First-principles data

Compound & Symmetry & Theory & Result \\
\hline
B2Hf4InP & P-6m2, hexagonal & optB88-vdW & unit cell volume (Z = 1) 141.3 Å³ \\
BaBiCa & P4/nmm, tetragonal & r2SCAN & cell volume 236.3 Å³; number of formula units Z 2 \\
Ag2PbSeTe2 & Cmc21, orthorhombic & HSE06 & cell volume V (24 atoms) 788.5 Å³ \\
AuCu4U & F-43m, cubic & r2SCAN & volume of the unit cell 362.2 Å³; number of atoms in the cell 24 \\
NiSi & Pmmn & r2SCAN & unit-cell volume 45.53 Å³; number of atoms in the cell 4 \\
IrLaSn3 & I4mm, tetragonal & rMS-RPBEl & unit cell volume (Z = 2) 251.2 Å³ \\
Heusler CuRh2Sn & Fm-3m, cubic & r2SCAN & cell volume 233.3 Å³; number of formula units Z 4 \\
In7N2P5 & I-4m2, tetragonal & PBEsol & unit-cell volume 620.5 Å³; number of atoms in the cell 28 \\
Ni2SiO4 & Pnma & r2SCAN & unit cell volume 281.4 Å³; number of formula units Z 4; volume per atom 10.05 Å³ \\
Cu2NiSn & Fm-3m & rVV10 & unit cell volume (16 atoms) 228.5 Å³ \\
AgLiLu2S4 & Pm, monoclinic & PBEsol & volume of the unit cell (8 atoms) 167.3 Å³ \\
BaSrGe4As4 & P2/m & optB88-vdW & cell volume V (10 atoms) 265.5 Å³; volume per atom 26.55 Å³ \\